Simulation summary

* half-Heusler TiCoAs (F-43m): r2SCAN meta-GGA cell volume V (Z = 4) 172.4 Å³
* arsenopyrite-type RuSbTe: r2SCAN+rVV10 unit-cell volume (Z = 4) 266.9 Å³, volume per atom 22.24 Å³
* HfNbCN (P-6m2): r2SCAN meta-GGA volume of the unit cell (8 atoms) 91.72 Å³
* CaCuAl$_{3}$ (I4mm): r2SCAN meta-GGA cell volume (Z = 2) 189.2 Å³
* Ag5In (C2/m): PET-OMat-S (machine-learned potential) unit cell volume 223.0 Å³, number of atoms in the cell 12
* SrFe$_{2}$ZrO$_{6}$ (P4/mmm): SevenNet-0 (machine-learned potential) unit cell volume (Z = 1) 116.4 Å³, volume per atom 11.64 Å³
* InGaTe$_{2}$ (I222): DFT (PBE) cell volume (16 atoms) 494.7 Å³
* Ti$_{8}$AgPdZn$_{2}$ (I4/mmm): r2SCAN meta-GGA conventional cell volume (24 atoms) 390.9 Å³
* In$_{16}$Te$_{8}$Se$_{15}$S (Cm): HSEsol cell volume 2714 Å³, number of formula units Z 2
* Ni$_{2}$InSb$_{3}$ (P2$_{1}$): r2SCAN+rVV10 cell volume V (12 atoms) 246.2 Å³
* MgZn$_{6}$Ga$_{2}$ (Immm): r2SCAN meta-GGA volume of the conventional unit cell 291.3 Å³, number of formula units Z 2, volume per atom 16.18 Å³
* WC-type niobium nitride: AM05 unit cell volume (2 atoms) 21.34 Å³
* cesium triborate (CsB$_{3}$O$_{5}$) (Fdd2): r2SCAN meta-GGA unit-cell volume 1045 Å³, number of formula units Z 8, volume per atom 14.51 Å³
* Cd$_{3}$HgSe$_{4}$ (P-43m): DFT (PBE) unit cell volume 243.3 Å³, number of atoms in the cell 8
* TiNbMoCo (F-43m): DFT (PBEsol) unit cell volume (Z = 4) 231.7 Å³
* rorisite (CaClF) (P4/nmm): rev-vdW-DF2 cell volume 101.8 Å³, number of atoms in the cell 6
* AcBiFe$_{2}$O$_{6}$ (Pmc2$_{1}$): r2SCAN+rVV10 cell volume 250.4 Å³, number of formula units Z 2
* alpha-cesium lead bromide: DFT (PBEsol) unit cell volume 201.9 Å³, number of formula units Z 1
* Ga$_{3}$B$_{3}$N$_{5}$P (P3m1): rev-vdW-DF2 cell volume (12 atoms) 163.8 Å³
* Cs$_{2}$MgSiO$_{4}$ (I-4): r2SCAN meta-GGA cell volume 277.3 Å³, number of atoms in the cell 16
* Fe$_{3}$Rh$_{4}$Pt (Pmma): r2SCAN meta-GGA unit cell volume (Z = 2) 216.8 Å³, volume per atom 13.55 Å³
* YTaC$_{2}$ (R-3m): PET-OMat-S (machine-learned potential) unit cell volume (hexagonal axes, Z = 3) 158.1 Å³, volume per atom 13.17 Å³
* Mn2InGe (P4/mmm): rev-vdW-DF2 unit-cell volume (4 atoms) 58.46 Å³
* SnSi$_{2}$O$_{6}$ (C2): MACE-MPA-0 (machine-learned potential) conventional cell volume 268.1 Å³, number of atoms in the cell 18, volume per atom 14.89 Å³